Calculated properties

## CaPt2B in P6222
r2SCAN meta-GGA results
interband ε2 (0.5 eV): 85
interband ε2 (0.75 eV): 28
interband ε2 (1 eV): 20
interband ε2 (1.25 eV): 20
interband ε2 (1.5 eV): 25
interband ε2 (2 eV): 22